Computed values

Q: What does r2SCAN meta-GGA give for a Va_C⁰ center in HfNb5C6 (C2/m) (C-rich)?
A: The defect formation energy is 0.18 eV.

Task: estimate the PET-OMat-S (machine-learned potential) result for a neutral In vacancy (site 1 of 4) in In4P3Sb (P1) (32-atom cell, from the pure elements).
Answer: defect formation energy 1.69 eV

Task: estimate the HSE06 hybrid DFT result for a Va_P⁰ center in LiNi2P2 (I4/mmm) (25-atom supercell, elemental reference states) (remark: doubtful: it includes the strain energy of another functional's geometry).
Answer: defect formation energy 2.43 eV

Q: What does rMS-RPBEl give for a Va_Ga⁰ center (site 2 of 2) in Ga2B3N5 (Cm) (30-atom supercell, elemental reference states) (remark: doubtful: it includes the strain energy of another functional's geometry)?
A: The defect formation energy is 4.31 eV.

Q: What does HSE06 hybrid DFT give for a Va_Br⁰ center in Cs2Rb2OBr2 (I4/mmm) (35-atom supercell, elemental reference states) (remark: doubtful: it includes the strain energy of another functional's geometry)?
A: The defect formation energy is 4.22 eV.

Task: estimate the r2SCAN meta-GGA result for a Va_N⁰ center (next to 3 Nb and 3 Ta) in ordered Ta0.6Nb0.4N (P-6m2) (40-atom supercell, elemental reference states).
Answer: defect formation energy 5.03 eV

Task: estimate the r2SCAN meta-GGA result for a La_Au⁰ center (next to 3 Au) in La2Au3Cu (Pmm2) (24-atom supercell, elemental reference states).
Answer: defect formation energy 1.94 eV

Q: What does r2SCAN meta-GGA give for a neutral Ce vacancy in CeOsSi3 (I4mm) (25-atom cell, from the pure elements)?
A: The defect formation energy is 4.95 eV.

Task: estimate the r2SCAN+rVV10 result for a neutral Te vacancy in GeSb2Te4 (R3m) (site 3a at 0 0 0.11, Te-rich).
Answer: defect formation energy 1.52 eV

Q: What does r2SCAN meta-GGA give for a Sn_i⁰ center in SnSi8C (P1) (30-atom supercell, elemental reference states)?
A: The defect formation energy is 2.40 eV.

Task: estimate the SevenNet-0 (machine-learned potential) result for an Au_Pt⁰ center in PtAu4Ag (Cmmm) (36-atom supercell, elemental reference states).
Answer: defect formation energy -0.09 eV

Task: estimate the PET-MAD-S 1.6 (machine-learned potential) result for a neutral H interstitial in K2SiAs2 (Ibam) (30-atom cell, from the pure elements).
Answer: defect formation energy 0.91 eV

Q: What does PET-OMat-S (machine-learned potential) give for a Va_Ni⁰ center (site 1 of 2) in CoNi2CuAl4 (P4mm) (32-atom supercell, elemental reference states)?
A: The defect formation energy is 1.25 eV.

Q: What does rev-vdW-DF2 give for a Va_Bi⁰ center in Ba4BiTeO (P2_1/m) (28-atom supercell, elemental reference states) (remark: doubtful: it includes the strain energy of another functional's geometry)?
A: The defect formation energy is 3.36 eV.

Task: estimate the rVV10 result for a Cu_i⁰ center in ordered MoS1.5Se0.5 (Pmc2_1) (24-atom supercell, elemental reference states).
Answer: defect formation energy 1.24 eV

Q: What does r2SCAN meta-GGA give for a Va_Y⁰ center in LaY3O6 (C2) (Wyckoff 4c, x = 0.25, y = 0.03, z = 0.53, yttrium-rich)?
A: The defect formation energy is 13.03 eV.

Task: estimate the r2SCAN+SOC result for a Ta_Hf⁰ center in Hf3Zr3TaN8 (R-3m) (30-atom supercell, elemental reference states) (remark: doubtful: it includes the strain energy of another functional's geometry).
Answer: defect formation energy 1.78 eV

Q: What does WC give for a Cu_In⁰ center in CuInAl4O8 (F-43m) (56-atom supercell, elemental reference states) (remark: doubtful: it includes the strain energy of another functional's geometry)?
A: The defect formation energy is 1.35 eV.

Task: estimate the SG4 result for a Va_Ge⁰ center (site 1 of 3) in Ge3Sb2Se2Te4 (Cm) (33-atom supercell, elemental reference states) (remark: doubtful: it includes the strain energy of another functional's geometry).
Answer: defect formation energy 0.78 eV

Q: What does r2SCAN meta-GGA give for a Va_O⁰ center in BiInO4 (P2_1/c) (O-rich)?
A: The defect formation energy is 0.98 eV.

Q: What does DFT (PBEsol) give for a Va_Te⁰ center (site 7 of 7) in Pb3CdSn3Te7 (P1) (28-atom supercell, elemental reference states)?
A: The defect formation energy is 1.98 eV.

Q: What does rVV10 give for a H_i⁰ center in W2TiMoS8 (Pmm2) (24-atom supercell, elemental reference states)?
A: The defect formation energy is -0.03 eV.

Task: estimate the r2SCAN+U result for a Va_V⁰ center in Li7Ni5V6O24 (P-1) (V-rich).
Answer: defect formation energy 10.00 eV

Q: What does HSE06 hybrid DFT give for a Ti_Ge⁰ center in half-Heusler TiPdGe (24-atom supercell, elemental reference states) (remark: doubtful: it includes the strain energy of another functional's geometry)?
A: The defect formation energy is 3.01 eV.

Q: What does r2SCAN meta-GGA give for a Va_Mg⁰ center (next to 4 Mg and 4 Zr) in Mg2ZrRh (F-43m) (32-atom supercell, elemental reference states)?
A: The defect formation energy is -1.29 eV.

Task: estimate the r2SCAN meta-GGA result for a Va_O⁰ center in rocksalt SrO (Fm-3m) (O-rich).
Answer: defect formation energy 6.91 eV

Task: estimate the r2SCAN meta-GGA result for a Va_N⁰ center in Ti4CN3 (R-3m) (N-rich).
Answer: defect formation energy 2.88 eV

Task: estimate the r2SCAN meta-GGA result for a Va_Mn⁰ center in ZrMnSi2 (Immm) (Wyckoff position 4g (0, 0.25, 0), Mn-rich limit).
Answer: defect formation energy 2.06 eV

Task: estimate the PET-OMat-S (machine-learned potential) result for a Ga_i⁰ center in Ga8Al3 (C2/m) (44-atom simulation cell, Ga-rich chemical potentials).
Answer: defect formation energy 0.56 eV

Q: What does r2SCAN meta-GGA give for a neutral Cu-on-Mg antisite in MgLa2Cu3Zn4 (P-4m2) (40-atom cell, from the pure elements)?
A: The defect formation energy is 0.15 eV.

Q: What does r2SCAN+rVV10+SOC give for a Va_Pb⁰ center (next to 3 S and 3 Te) in ordered PbS0.5Te0.5 (P-1) (32-atom supercell, elemental reference states) (remark: doubtful: it includes the strain energy of another functional's geometry)?
A: The defect formation energy is 1.76 eV.

Task: estimate the r2SCAN meta-GGA result for a Va_O⁰ center in Ca2VO4Cl (Pbcm) (O-rich).
Answer: defect formation energy 5.63 eV